* LaOs2 [P63/mmc]: PBE magnetic moment per formula unit 0.00 μB
* ZnTiN2 [Pna21]: r2SCAN+rVV10 net moment 0.00 μB per formula unit
* monoclinic RuAgF<sub>7</sub> [P2<sub>1</sub>/c, no. 14]: r2SCAN+rVV10 total magnetic moment 0.00 μB per formula unit
* rhombohedral HfCe<sub>3</sub>K<sub>3</sub>S<sub>8</sub> [R-3m, no. 166]: r2SCAN+rVV10 net moment per formula unit 1.00 μB
* CuAl2SbO6 [I4_1/amd, #141]: r2SCAN+rVV10 net moment 0.00 μB/formula unit
* W10O29 [P2/m]: PBEsol net magnetic moment per formula unit 0.00 μB
* CrRhNi6 [P4/mmm]: PBEsol (remark: doubtful) magnetic moment 0.00 μB per formula unit
* ZnInGaGeAs4 [I-4]: HSE06 net magnetic moment 0.00 μB per formula unit
* orthorhombic NaSi<sub>2</sub>P<sub>3</sub> [Cmc2<sub>1</sub>, no. 36]: r2SCAN+rVV10 total magnetic moment per formula unit 0.00 μB
* orthorhombic sodium calcium phosphate (NaCaPO<sub>4</sub>) [Cmcm, no. 63]: r²SCAN total magnetic moment 0.00 μB per formula unit
* GdCuGe [P63/mmc]: SOGGA (remark: other calculations of this phase find no net moment) net moment per formula unit 7.05 μB
* cubic NdCd<sub>3</sub> [Fm-3m, no. 225]: HSE06 (remark: not the ground state; doubtful: the run may have ended in a false, metastable or unconverged electronic or spin state) total magnetic moment 3.93 μB/formula unit
* tetragonal Mo<sub>2</sub>EuGe<sub>2</sub>N [P4/mmm, no. 123]: r²SCAN net magnetic moment per formula unit 6.44 μB
* rock-salt SrS [Fm-3m]: PBE total spin moment 0.00 μB/formula unit
* hexagonal Mn<sub>3</sub>Ge: HSE06+D3 total spin moment per formula unit 4.07 μB
* tetragonal Cu<sub>4</sub>Ni<sub>5</sub>Rh [P4/mmm, no. 123]: PBEsol+SOC (remark: another spin order may be lower) magnetic moment 1.41 μB per formula unit